First-principles data

Task: estimate the r2SCAN result for Li2Ca2Ta3O10 in I4/mmm.
Answer: total magnetic moment 0.00 μB per formula unit

Task: estimate the r²SCAN+rVV10 result for MgBe12C5N2 in P-3m1.
Answer: total magnetic moment 0.00 μB per formula unit

Task: estimate the optPBE-vdW result for NaGdSe2 in No. 166 (remark: other calculations of this phase find no net moment).
Answer: total magnetic moment 7.0 μB per formula unit

Task: estimate the r²SCAN+rVV10 result for Na2ZrI6 in No. 162.
Answer: total magnetic moment 0.00 μB per formula unit

Task: estimate the HSE06 result for Ti3VO8 in Pm (remark: another spin order may be lower).
Answer: total magnetic moment 1.00 μB per formula unit

Task: estimate the HSE06 result for SrCaMg4N4 in P21/m.
Answer: total magnetic moment 0.00 μB per formula unit

Task: estimate the r²SCAN+U result for Mn2Os2O7 in I4122.
Answer: total magnetic moment 0.00 μB per formula unit

Q: What does HSE06 give for MgCo2O3 in No. 36?
A: The total magnetic moment is 0.00 μB per formula unit.

Task: estimate the r2SCAN result for NaFeSnO4 in No. 26.
Answer: total magnetic moment 0.00 μB per formula unit

Task: estimate the r2SCAN result for Ir3O6(O2) in No. 14 (remark: the magnetic order is undecided).
Answer: total magnetic moment 0.09 μB per formula unit

Task: estimate the r²SCAN+rVV10 result for LuScO2 in No. 166.
Answer: total magnetic moment 0.00 μB per formula unit

Q: What does PBE give for MnCo3 in Pm-3m (remark: doubtful: the run may have ended in a false, metastable or unconverged electronic or spin state)?
A: The total magnetic moment is 0.02 μB per formula unit.